DFT results

Hg in Cu; r²SCAN; slope of the stacking-fault energy: -2.89 mJ/m² per at.%; stacking-fault energy of the pure metal: 51.1 mJ/m²; volume added per dissolved atom: 9.76 Å³
hexagonal Sc₃Rh₂In₃ in P6̄2m, #189; r²SCAN; absorption of a small sphere in water (400 to 700 nm): 18 μm²/μm³; absorption of a small sphere in water (700 to 1350 nm): 4.8 μm²/μm³
tetragonal NbPd in P4/nmm, #129; PBEsol; density of states within about 0.4 eV of the Fermi level: 0.791 states/eV per atom; elastic constant C11: 225.4 GPa; elastic constant C12: 247.8 GPa; elastic constant C13: 154.1 GPa; elastic constant C33: 296.6 GPa; elastic constant C44: 93.19 GPa
SrCaAg in I4mm; r²SCAN; volume: 34 Å³ per atom
monoclinic Y₂Pd₂Cu₃ in C2/m, #12; r²SCAN; field gradient Vzz (Y): -4.87 ×10²¹ V/m²; field gradient's asymmetry (Y): 0.98; field gradient Vzz (Pd): 11.6 ×10²¹ V/m²; field gradient's asymmetry (Pd): 0.13; quadrupole coupling size (Pd): 184 MHz; highest NQR line (Pd): 55.2 MHz
monoclinic RhSnS in P2₁/c, #14; r²SCAN; formation energy: -0.6 eV per atom
triclinic In₃ZrF₇ in P1, #1; r²SCAN+rVV10; mean on site force constant (In): 52 N/m; mean on site force constant (Zr): 430 N/m; mean on site force constant (F): 88 N/m
rhombohedral Cs₂RaP₂O₆ in R3̄m, #166; r²SCAN; energy above hull: 12 meV/atom; cohesive energy: 5.00 eV/atom; density: 4.90 g/cm³; formation energy with spin-orbit coupling: -2.575 eV/atom
rhombohedral neodymium iron borate in R32, #155; r²SCAN+U; mean spins with what they induce (Fe): 5 μB
MoO3 in Pbcn, (001) surface; PBEsol; surface energy: 0.3 J/m²
La2CuAlS5 in Cmc21, at 600 K; r²SCAN; lattice thermal conductivity (a): 1.5 W/(m K); lattice thermal conductivity (b): 0.68 W/(m K); lattice thermal conductivity (c): 0.82 W/(m K)
eta-AuSn₄ in Ccce, #68; PBEsol with spin–orbit coupling; plasma energy: 5.2 eV; root mean square Fermi speed: 0.76 ×10⁶ m/s; states of both spins at Fermi level: 0.44 per eV per atom; electron phonon coupling lambda: 0.69; transport electron phonon coupling: 0.68; phonon energy below which half of the transport coupling lies: 6.8 meV
triclinic SrZr(PO₄)₂ in P1̄, #2, antisite Sr on the Zr sublattice; HSE06 (remark: further charges may be stable); transition level above valence band (-1/-2): 1.34 eV; transition level below conduction band (-1/-2): 4.75 eV
MgFeGeO4 in Imma; r²SCAN+U; rms displacement along one axis at 0 K (Mg): 0.049 Å; rms displacement along one axis at 0 K (Fe): 0.040 Å; rms displacement along one axis at 0 K (Ge): 0.033 Å; rms displacement along one axis at 0 K (O): 0.052 Å
rhombohedral La₂Ge₂Te in R3̄m, #166; r²SCAN+rVV10; resistivity times mean free path along worst axis: 83.2 ×10⁻¹⁶ Ω m²
monoclinic Cs₃K₃CoF₈ in C2/m, #12; r²SCAN+U; magnetisation: 0.10 T